DFT results

We ran r2SCAN on Fe4Ni3 [I4/mmm] and found that its unit cell volume (14 atoms) is 157.6 Å³.

We ran r²SCAN+rVV10 on GaAlSe3 [P-3m1] and found that its unit cell volume (10 atoms) is 232.6 Å³.

When CaZn2PBr3 [Pm] is calculated with PBEsol, the unit cell volume (Z = 1) is 185.3 Å³.

When CdI2-type GeI2 [P-3m1] is calculated with r²SCAN+D3, the unit cell volume (Z = 1) is 107.6 Å³.

We ran r²SCAN+rVV10 on HfSnS3 [P21/c] and found that its unit cell volume is 455.8 Å³ and its number of atoms in the cell is 20.

When fcc aluminium is calculated with r2SCAN, the unit cell volume (4 atoms) is 63.49 Å³.

We ran HSE06 on ZrPd5Ga [P4/mmm] and found that its unit cell volume (Z = 1) is 112.5 Å³.

We ran PW91 on Heusler Ni2MnGe [Fm-3m] and found that its unit cell volume is 195.9 Å³ and its number of atoms in the cell is 16.

When KHgScBr6 [P-31c] is calculated with r²SCAN+rVV10, the unit cell volume (18 atoms) is 595.4 Å³ and the volume per atom is 33.08 Å³.

We ran r2SCAN on LiHCO3·H2O [P1] and found that its unit cell volume is 75.78 Å³ and its number of atoms in the cell is 9.

When Ti2(PO4)2(SO4) [Pc] is calculated with r²SCAN+rVV10, the unit cell volume is 843.9 Å³, the number of atoms in the cell is 68 and the volume per atom is 12.41 Å³.

We ran LDA on moncheite (platinum ditelluride) and found that its unit cell volume is 71.59 Å³, its number of atoms in the cell is 3 and its volume per atom is 23.86 Å³.

We ran PBEsol on Ir2CuAl [P4/mmm] and found that its unit cell volume (Z = 1) is 52.04 Å³.

We ran PBEsol on KNaSrSn [F-43m] and found that its unit cell volume is 517.2 Å³ and its number of formula units Z is 4.

When BaAl4O7 [Pmn21] is calculated with r2SCAN, the unit cell volume (Z = 2) is 323.8 Å³.

When Al4AsP3 [P-43m] is calculated with PET-OMAD-S+D3(BJ) (machine-learned potential), the unit cell volume is 164.0 Å³ and the number of formula units Z is 1.

When ZnIn2GeP4 [I-42m] is calculated with PET-MAD-S 1.6 (machine-learned potential), the unit cell volume (16 atoms) is 364.1 Å³ and the volume per atom is 22.75 Å³.

We ran r²SCAN+D4 on ScHSe2 [Cmc21] and found that its unit cell volume is 365.6 Å³, its number of atoms in the cell is 16 and its volume per atom is 22.85 Å³.

We ran PBEsol on Ti3NiS6 [R-3] and found that its unit cell volume (hexagonal axes) is 479.8 Å³ and its number of atoms in the cell is 30.

When LiInHf2O6 [Pmm2] is calculated with MACE-MPA-0 (machine-learned potential), the unit cell volume (Z = 1) is 146.2 Å³ and the volume per atom is 14.62 Å³.

When cubic CaTiO3 [Pm-3m] is calculated with PET-OMat-S (machine-learned potential), the unit cell volume is 58.78 Å³ and the number of formula units Z is 1.

When W4MoC5 [P-6m2] is calculated with r²SCAN-L, the unit cell volume is 105.3 Å³, the number of formula units Z is 1 and the volume per atom is 10.53 Å³.

When HfZrMn2Fe2P4 [C222] is calculated with MACE-MPA-0 (machine-learned potential), the unit cell volume is 255.6 Å³ and the number of formula units Z is 2.

We ran HISS on WTiSi2 [Imm2] and found that its unit cell volume is 114.6 Å³, its number of atoms in the cell is 8 and its volume per atom is 14.32 Å³.

When KCO2 [Pbam] is calculated with PBE, the unit cell volume is 240.0 Å³, the number of atoms in the cell is 16 and the volume per atom is 15.00 Å³.

We ran SevenNet-0 (machine-learned potential) on NbCu [R-3m] and found that its unit cell volume (hexagonal axes) is 94.65 Å³, its number of atoms in the cell is 6 and its volume per atom is 15.77 Å³.

We ran r²SCAN+U+rVV10 on Rb3Ni2MnCl9 [P4/mmm] and found that its unit cell volume (15 atoms) is 352.7 Å³.

When molybdenum dinitride (MoN2) [Fd-3m] is calculated with rev-vdW-DF2, the unit cell volume (Z = 8) is 624.5 Å³.

We ran r2SCAN on GeTa2Te4 [P21/c] and found that its unit cell volume is 390.5 Å³, its number of atoms in the cell is 14 and its volume per atom is 27.89 Å³.

We ran r2SCAN on SrY4Si3O13 [P63] and found that its unit cell volume is 523.7 Å³ and its number of atoms in the cell is 42.

We ran r2SCAN on Ge4SnTe5 [R-3m] and found that its unit cell volume (hexagonal axes) is 830.5 Å³, its number of formula units Z is 3 and its volume per atom is 27.68 Å³.

When calcium neptunate (CaNpO4) [C2/m] is calculated with r²SCAN+rVV10, the unit cell volume is 150.8 Å³, the number of atoms in the cell is 12 and the volume per atom is 12.57 Å³.